DFT results

crystal	space group	theory	distance to the convex hull [meV/atom]	volumetric mass density [g cm⁻³]	formation energy with SOC [eV/atom]
Ca2PbVCl8	#10	r²SCAN+U+rVV10	49	3.23	-2.044